Computed values

We ran r2SCAN on YScGa2 (space group Amm2) and found that its reflectance (450 nm) is 39 %, its reflectance (550 nm) is 47 %, its reflectance (633 nm) is 49 % and its reflectance (650 nm) is 50 %.
When Ti6NbSb (space group Amm2) is calculated with r2SCAN, the volume is 18 Å³/atom.
When Ba2SrCaAg (space group P4/mmm) is calculated with r2SCAN, the reflectance (450 nm) is 44 %, the reflectance (550 nm) is 57 %, the reflectance (633 nm) is 68 % and the reflectance (650 nm) is 69 %.
When Al substituting for Sc in discandium trisulfide (space group P-1) (site 2i at 0.33 0.84 0.48) is calculated with HSE06, the transition level above valence band (+2/0) is 0.11 eV and the transition level below conduction band (+2/0) is 2.12 eV.